Calculations on ordered Si0.75Ge0.25 (Cc) with Tersoff (force field) yield an alloy formation energy referenced to the Ia-3 phases of silicon and germanium of 6.224 meV per atom.